DFT results

Formula  Space group  Theory  Result
Ge2InGaTe5  P3m1  rev-vdW-DF2  cell volume (9 atoms) 255.8 Å³
HfTaC2  P2/m  PBE  cell volume (Z = 3) 141.8 Å³
Mg4Se3S  R3m  r2SCAN  cell volume (hexagonal axes, 24 atoms) 608.4 Å³; volume per atom 25.35 Å³
barium peroxide (BaO2)  Immm  optB88-vdW  cell volume 113.8 Å³; number of formula units Z 2
CaAuGe  P-6m2  PET-OMat-S (machine-learned potential)  cell volume 64.63 Å³; number of atoms in the cell 3
LiCa2PO  P4/mmm  r2SCAN  cell volume 86.33 Å³; number of atoms in the cell 5
Hf2TaC2N  P3m1  PBEsol  cell volume 69.41 Å³; number of atoms in the cell 6; volume per atom 11.57 Å³
SnGe4Se6  C2/m  MACE-MPA-0 (machine-learned potential)  cell volume 558.4 Å³; number of atoms in the cell 22